Computed values

formula & symmetry & case & functional & net spin moment change of the simulation cell after inserting one aluminum atom [μ_B] \\
\hline
Ti3NbC & C2/m & interstitial Al & r2SCAN & 0.00 \\